PET-MAD-S 1.6 (machine-learned potential) predicts that SrAs2Se3S (P1) (P1 order with 41% unlike pairs) has an energy relative to the P1 ordering with 54% unlike pairs of 4.821 meV/atom.